First-principles data

1. Nb2TaC3 in #71: PBEsol+DMFT maximum dynamically screened moment of a d shell in the paramagnetic state 0.077 μB, maximum equal-time d-shell moment 1.655 μB, quasiparticle mass renormalisation 1.045